Calculated properties

DFT (r2SCAN) predicts that Al8NP7 (P-4m2) has a unit-cell volume (Z = 1) of 301.6 Å³. PET-OMAD-S (machine-learned potential) gives GeSc2Se2Te2 (Imm2, no. 44) a unit-cell volume (14 atoms) of 356.0 Å³. vdW-DF3-opt2 gives hcp Au (P6_3/mmc, no. 194) a unit-cell volume (2 atoms) of 35.00 Å³. DFT (r2SCAN) gives cubic CaHfO3 a unit-cell volume of 68.01 Å³, a number of formula units Z of 1 and a volume per atom of 13.60 Å³. PET-MAD-S 1.6+D3(BJ) (machine-learned potential) predicts that As6Ga7Sb (I-4m2, no. 119) has a unit-cell volume of 651.1 Å³, a number of formula units Z of 2 and a volume per atom of 23.26 Å³. DFT (r2SCAN) predicts that BeSTeZn (Cm, no. 8) has a unit-cell volume of 333.1 Å³ and a number of formula units Z of 4. DFT (r2SCAN) predicts that CaS2Sb2Sc2Sr (I4/mmm, no. 139) has a unit-cell volume (16 atoms) of 414.2 Å³. PET-MAD-S 1.6 (machine-learned potential) gives Ga4Ru3 (C2/m, no. 12) a unit-cell volume of 227.7 Å³, a number of atoms in the cell of 14 and a volume per atom of 16.27 Å³. hybrid DFT (HSE06) predicts that PbS2 (Pnnm, no. 58) has a unit-cell volume of 169.9 Å³ and a number of atoms in the cell of 6. DFT-PBEsol gives AuFe (P4/mmm, no. 123) a unit-cell volume (2 atoms) of 28.84 Å³. HSEsol predicts that AlIn2Zr3 (P4/mmm, no. 123) has a unit-cell volume of 122.3 Å³ and a number of atoms in the cell of 6. DFT (r2SCAN) gives Al2AsIn2Sb3 (Pmm2, no. 25) a unit-cell volume of 243.5 Å³ and a number of formula units Z of 1. DFT-PBEsol predicts that AgNi2Pt3 (P4/mmm, no. 123) has a unit-cell volume (6 atoms) of 82.80 Å³ and a volume per atom of 13.80 Å³. TPSS gives CoIrMnSn (F-43m, no. 216) a unit-cell volume (Z = 4) of 231.7 Å³. vdW-DF3-opt1 predicts that PrMo2Si2C (P4/mmm) has a unit-cell volume (6 atoms) of 96.24 Å³. DFT (r2SCAN) gives ZrCo4Ge2 (P42/mnm) a unit-cell volume of 187.7 Å³ and a number of formula units Z of 2.